Calculated properties

Q: What does PET-OMat-S (machine-learned potential) give for MoW4Nb3 [P4/mmm, no. 123]?
A: The compression modulus is 239 GPa.

Q: What does r²SCAN give for Pd8Ge2S [C2/m, no. 12]?
A: The bare intraband plasma frequency ħω_p is 3.85 eV, the smallest principal value of unscreened ħω_p is 3.01 eV, the ħω of the lowest plasmon is 15.83 eV, the plasmonic figure of merit −ε′/ε″ at 633 nm is 0.01, the solar absorptivity of the opaque material is 43 % and the T_vis of a 10 nm film is 26 %.